Simulation summary

compound; symmetry; method; result
MgRh6Pt; C2/m; DFT (r2SCAN); "unit cell volume 226.5 Å³; number of atoms in the cell 16"
BaSrTi2O6; Fm-3m; DFT (PBE); "unit cell volume 506.0 Å³; number of atoms in the cell 40"
ZrWN2; P-6; DFT (r2SCAN); cell volume V (12 atoms) 141.2 Å³
c-silicon; -; CHGNet 0.3.0 (machine-learned potential); volume of the unit cell (8 atoms) 162.9 Å³